First-principles data

Calculations on LaNi12B6 (Cmc2_1) with r2SCAN+D4 yield a cell volume V of 763.8 Å³ and a number of atoms in the cell of 76.